Computed values

When HfTi2CrC4 (C2/m) is calculated with WC, the mean density of states in a window of roughly ±0.2 eV centred on EF is 0.388 states/eV per atom, the DOS spin polarization near EF is 47.52 % and the largest local spin magnetic moment μ_spin is 1.628 Bohr magnetons.
When TaCoCu4 (F-43m) is calculated with PBEsol+SOC, the mean density of states in a window of roughly ±0.2 eV centred on EF is 0.395 states/eV per atom.
We ran DFT (r2SCAN) on the (110) surface of MgYAu2 (P4/mmm) (4.8 Å film) (remark: doubtful) and found that its mean density of states in a window of roughly ±0.2 eV centred on EF is 0.790 states/eV per atom.
We ran DFT (LDA) on FeNiF6 (R-3) (remark: doubtful: the cells may be in different spin or electronic states, so their differences needn't come from the stated change) and found that its mean density of states in a window of roughly ±0.2 eV centred on EF is 0.406 states/eV per atom and its DOS spin polarization near EF is 2.03 %.
We ran HSEsol on Mn3Ni2 (P4/mmm) and found that its mean density of states in a window of roughly ±0.2 eV centred on EF is 0.163 states/eV per atom, its DOS spin polarization near EF is 54.86 % and its largest local spin magnetic moment μ_spin is 4.087 Bohr magnetons.
We ran TM on SrMg2Ag3 (P6/mmm) and found that its mean density of states in a window of roughly ±0.2 eV centred on EF is 0.405 states/eV per atom.
We ran hybrid DFT (HSE06) on Sc2HfCu (P4/mmm) and found that its mean density of states in a window of roughly ±0.2 eV centred on EF is 0.815 states/eV per atom and its average vF is 3.297 10⁵ m/s.
When TaNi5 (C2/m) is calculated with DFT-PBEsol, the mean density of states in a window of roughly ±0.2 eV centred on EF is 0.802 states/eV per atom, the shear modulus (VRH average) is 96.08 GPa, the Young's modulus E in the Hill approximation is 254.2 GPa, the VRH Poisson's ratio is 0.323, the longitudinal sound speed in the polycrystalline material is 5.645 km s⁻¹ and the transverse elastic wave velocity in the polycrystal is 2.888 km s⁻¹.
When UPS (P4/nmm) is calculated with hybrid DFT (HSE06), the mean density of states in a window of roughly ±0.2 eV centred on EF is 0.281 states/eV per atom, the DOS spin polarization near EF is 56.66 % and the largest local spin magnetic moment μ_spin is 2.317 Bohr magnetons. In the lab, it shows an ordered moment of 1.6 μB (ZrSiS type, for U).
We ran hybrid DFT (HSE06) on Pt5Al (P4/mmm) and found that its mean density of states in a window of roughly ±0.2 eV centred on EF is 0.762 states/eV per atom.
We ran vdW-DF-C09 on a slab model of the (110) surface of IrNiCuAl (about 8 Å thick) and found that its mean density of states in a window of roughly ±0.2 eV centred on EF is 0.704 states/eV per atom.
We ran DFT-PBEsol on Ge3Si2C (I-4m2) and found that its mean density of states in a window of roughly ±0.2 eV centred on EF is 0.056 states/eV per atom, its shear modulus (VRH average) is 63.54 GPa, its Young's modulus E in the Hill approximation is 156.8 GPa, its elastic stiffness constant C11 is 180.2 GPa, its elastic stiffness constant C12 is 47.19 GPa and its elastic stiffness constant C13 is 64.55 GPa.